Calculated properties

r2SCAN+rVV10 gives rhombohedral Hg3(BO3)2 in R-3c a cell volume (hexagonal axes, Z = 6) of 874.5 Å³.

DFT (PBEsol) gives rhombohedral GaAlO3 in R3c a unit-cell volume (hexagonal axes, 30 atoms) of 273.4 Å³.

DFT (PBEsol) gives IrRh3Ni12 in Imm2 a unit-cell volume of 403.4 Å³ and a number of formula units Z of 2.

TM gives TaMn4Au in F-43m a unit cell volume of 304.4 Å³, a number of formula units Z of 4 and a volume per atom of 12.69 Å³.

PET-OMAD-S (machine-learned potential) predicts that LuGaO3 in P63/mmc has a cell volume of 119.2 Å³, a number of atoms in the cell of 10 and a volume per atom of 11.92 Å³.

r2SCAN meta-GGA gives tetragonal Sr2Ag2O5 in P42/m a unit cell volume of 270.2 Å³ and a number of formula units Z of 2.

DFT (PBEsol) predicts that orthorhombic MgHf2Ti3Ni6 in Immm has a unit-cell volume (24 atoms) of 338.4 Å³.

DFT (PBEsol) predicts that LiNO3 in R-3c has a unit cell volume (hexagonal axes) of 283.4 Å³, a number of atoms in the cell of 30 and a volume per atom of 9.448 Å³.